DFT results

Formula	Symmetry	Functional	S_vib(50 K) [J/(mol K)]	S_vib(100 K) [J/(mol K)]	S_vib(200 K) [J/(mol K)]	S_vib(298 K) [J/(mol K)]	S_vib(600 K) [J/(mol K)]	S_vib(1000 K) [J/(mol K)]
triclinic RuC₄O₄F₆	P1̄, #2	r2SCAN+rVV10	40	94	190	270	456	622